DFT results

- MnZrSe3 [I41/amd]: r2SCAN+rVV10 volume of the conventional unit cell 1986 Å³, number of atoms in the cell 80
- copper(II) sulfide [P-3m1, No. 164]: r2SCAN+rVV10 volume of the conventional unit cell (Z = 6) 204.4 Å³
- ScZrMnB6 [Pbam, No. 55]: r2SCAN meta-GGA volume of the conventional unit cell (Z = 4) 334.1 Å³
- Nb2MoS2Se4 [P3m1, No. 156]: GFN1-xTB (tight binding) (remark: doubtful: it relaxed to a cell whose proportions differ from the given one's by over 8%) volume of the conventional unit cell 163.7 Å³, number of formula units Z 1